Simulation summary

With r²SCAN, we obtain for BaTaO$_2$N [P4/mmm] a bulk over shear modulus of 1.49, a longitudinal sound speed of 6.64 km/s, a transverse sound speed of 3.95 km/s, a mean sound speed of 4.38 km/s, a Debye temperature of 543 K and a minimum lattice thermal conductivity of 1.4 W/(m K).